DFT results

Crystal, Space group, Method, Remark, Result
tetragonal AlRh₅Hf₂B₂, P4/mbm, PBE, -, volume of the unit cell 270.4 Å³; number of atoms in the cell 20
trigonal GeTi₃C₃Sn, P3m1, rVV10, -, unit cell volume 129.7 Å³; number of atoms in the cell 8
PtTiS4, P-3m1, r2SCAN+D4, -, unit cell volume (Z = 1) 117.1 Å³; volume per atom 19.52 Å³
rock-salt NaCl, Fm3̄m, PET-MAD-S 1.6 (machine-learned potential), -, volume of the unit cell 175.8 Å³; number of atoms in the cell 8
orthorhombic Al₂BaO₄, P2₁2₁2₁, r²SCAN, -, unit-cell volume 416.9 Å³; number of formula units Z 4
tetragonal NbVBa₂O₆, P4/mmm, MACE-MPA-0 (machine-learned potential), -, unit cell volume (10 atoms) 140.3 Å³
Au3AsSSe3, Cm, PBEsol, -, volume of the unit cell 387.1 Å³; number of atoms in the cell 16; volume per atom 24.19 Å³
monoclinic Sn₂GeO₄, P2₁, r2SCAN+rVV10, -, volume of the unit cell (Z = 2) 213.5 Å³
tetragonal AuPt₄La₂Ge₃, P4̄m2, r²SCAN, -, unit-cell volume (Z = 1) 199.6 Å³
HfTaC2, P4/mmm, PBE, -, unit cell volume (4 atoms) 47.40 Å³
cubic PaInBa₂O₆, Fm3̄m, r²SCAN, -, unit-cell volume 644.4 Å³; number of atoms in the cell 40
tetragonal Cu₂AgRu₃, P4/mmm, PBEsol, -, volume of the unit cell 80.14 Å³; number of atoms in the cell 6
tetragonal TaScO₄, P4̄m2, rev-vdW-DF2, -, cell volume V 63.64 Å³; number of atoms in the cell 6
cubic Laves phase Cu₂Mg, -, LDA, -, volume of the unit cell (24 atoms) 322.0 Å³
V4FeCo5Al2, I4/mmm, MACE-MPA-0 (machine-learned potential), doubtful: it relaxed to a cell whose proportions differ from the given one's by over 8%, conventional cell volume 281.7 Å³; number of atoms in the cell 24
tetragonal Al₃Ga₂PdCo₄, P4/mmm, r²SCAN, -, unit cell volume (Z = 1) 121.1 Å³
monoclinic ZrYSe₃, P2₁/m, r²SCAN, -, cell volume 242.9 Å³; number of formula units Z 2
tetragonal In₄CdI₆, P4/mnc, HSEsol, -, volume of the unit cell 769.3 Å³; number of atoms in the cell 22
monoclinic V₂TaS₃Se₃, Cm, rev-vdW-DF2, -, volume of the conventional unit cell 347.9 Å³; number of formula units Z 2
TiPt3Cu2, Cmmm, PBEsol, -, unit cell volume (12 atoms) 164.9 Å³; volume per atom 13.74 Å³
monoclinic Bi₂AcNa₃Se₄S₂, C2/m, r²SCAN, -, cell volume 649.9 Å³; number of formula units Z 2
β-tin-type InSb, I-4m2, PBE, -, cell volume 113.4 Å³; number of formula units Z 2
tetragonal SnAgBaNaS₄, I4̄, PBEsol, -, conventional cell volume (16 atoms) 398.3 Å³; volume per atom 24.90 Å³
cubic Ba2BiTaO6, Fm-3m, LDA, -, unit cell volume 612.6 Å³; number of atoms in the cell 40
TiCr3O6, R3, PET-OMat-S (machine-learned potential), -, "cell volume V (hexagonal axes, 30 atoms) 316.2 Å³"
Ag2PbHgBr6, R3, r2SCAN+rVV10, -, "volume of the unit cell (hexagonal axes, Z = 3) 881.4 Å³"
hexagonal SnSc₂C, P6₃/mmc, r2SCAN+rVV10, -, cell volume V 144.6 Å³; number of formula units Z 2
triclinic Al₂GaPSbAs, P1, r²SCAN, -, unit cell volume 286.9 Å³; number of atoms in the cell 12
tetragonal Al₂Zn₅S₈, I4̄m2, r²SCAN, -, cell volume (30 atoms) 602.1 Å³
orthorhombic Ru₂WTa₃, Imma, r²SCAN, -, unit cell volume (24 atoms) 384.9 Å³
hexagonal Fe₂PAs, P6̄m2, PBE, -, unit cell volume (4 atoms) 51.47 Å³
orthorhombic NbCs₃O₄, Imm2, r²SCAN, -, cell volume 418.9 Å³; number of atoms in the cell 16